Simulation summary

MgHgF4 (Cmmm) by DFT-r2SCAN → E_f -2.65 eV/atom
RbReO4 (I41/amd) by DFT-r2SCAN → E_f -2.02 eV/atom [experimental value: RbReO4 (I41/a): formation enthalpy -256.9 kcal/mol (298 K)]